Q: What does r²SCAN give for HfNi₄Ir in F-43m, No. 216?
A: The log moment slope with log volume is 1.58 and the hydrostatic bulk modulus is 235 GPa.